{"compound": "Bi₄Ta₂O₁₁ (bismuth tantalum oxide)", "space_group": "P1̄, No. 2", "system": "chlorine at the oxygen position (Cl_O), Wyck. 2i, x/a = 0.09, y/b = 0.61, z/c = 0.12", "method": "HSE06", "transition level ε(+1/−1) measured from the VBM [eV]": 3.06, "transition level ε(+1/−1) measured down from the CBM [eV]": 1.00}